Formula; Theory; Remark; Result; observed
cubic InP(110) grown on tetragonal AlGaAs2(100) [zincblende (110)], fit 3; r2SCAN+rVV10 with dielectric-dependent hybrid r2SCAN band edges; this method missed its lab check; "VBO (InP − AlGaAs2) -0.10 eV; CBO (InP − AlGaAs2) -0.42 eV"; -
triclinic HfZrO4(001) [baddeleyite (001)] grown on pyrochlore La2Sn2O7(100); r2SCAN+rVV10 with HSE06 band edges; -; "VBO (HfZrO4 − La2Sn2O7) 0.80 eV; CBO (HfZrO4 − La2Sn2O7) 1.72 eV"; -
orthorhombic Sr2In2O5(100) grown on tetragonal CdSiAs2(101); r2SCAN+rVV10 with HSE06 band edges; -; "VBO (Sr2In2O5 − CdSiAs2) -0.39 eV; CBO (Sr2In2O5 − CdSiAs2) 0.46 eV"; -
monoclinic ZrO2(11-1) grown on monoclinic BiO2(11-1); r2SCAN+rVV10 with HSE06 band edges; -; "VBO (ZrO2 − BiO2) -0.108 eV; CBO (ZrO2 − BiO2) 2.78 eV"; -
P63mc InN(10-10) on P4/nmm BiOBr(001); r2SCAN+rVV10 with HSE06 band edges; -; VBO (InN − BiOBr) 2.44 eV; -
tetragonal CdSnAs2(100) grown on tetragonal CdSnP2(100), fit 2; r2SCAN+rVV10 with HSE06 band edges; not checked against measurements; "VBO (CdSnAs2 − CdSnP2) 0.44 eV; CBO (CdSnAs2 − CdSnP2) -0.57 eV"; -
zircon-type TaBO4(100) grown on tetragonal BaTiO3(110); r2SCAN+rVV10 with HSE06 band edges; -; "VBO (TaBO4 − BaTiO3) 0.214 eV; CBO (TaBO4 − BaTiO3) 2.22 eV"; -
C2/m Ga2O3(100) on Fd-3m Si(100); r2SCAN+rVV10 with HSE06 band edges; this method missed its lab check; "VBO (Ga2O3 − Si) -3.15 eV; CBO (Ga2O3 − Si) -0.10 eV"; the interface of Si with Ga2O3 (amorphous): valence band offset = 3.5 eV (Si's edge is the higher, amorphous Ga2O3, by PLD, XPS Kraut method), conduction band offset = 0.2 eV (Ga2O3's edge is the higher, amorphous Ga2O3, by PLD, XPS Kraut method)